Crystal & Space group & Theory & Remark & Result \\
\hline
Ge2PbSe3 & Cmc21 & optB88-vdW & - & total spin moment 0.00 μB per formula unit \\
CrNSc3 & Pm-3m & LDA+SOC & not the ground state & net magnetic moment per formula unit 3.53 μB \\
AlBaO6Ti2 & Cm & AM05 & another spin order may be lower & magnetic moment per formula unit 0.95 μB \\
O4WZr & P-421m & r²SCAN & - & net magnetic moment 0.00 μB per formula unit \\
SrCuP2O7 & P21/c & r²SCAN & - & net magnetic moment 0.00 μB per formula unit \\
Au5BeSb3V & Fmmm & r2SCAN+rVV10 & - & total spin moment 0.00 μB/formula unit \\
Ag6Au5Ca4La3Mg5Te7 & P4mm & GGA-PBEsol & - & net moment 0.00 μB per formula unit \\
F6PtRu & P312 & GGA-PBEsol & - & magnetic moment 0.06 μB per formula unit \\
GeMn2Se5 & P21/m & r2SCAN+rVV10 & - & net moment 6.25 μB per formula unit \\
CaNi2O6Pr & R32 & r²SCAN & 4f moments left out & magnetic moment 1.0 μB per formula unit \\
Rb2SnCl4 & C2/m & r2SCAN+rVV10 & - & net moment 0.00 μB per formula unit \\
As3Cd4Li & Cm & r²SCAN & - & magnetic moment per formula unit 0.00 μB \\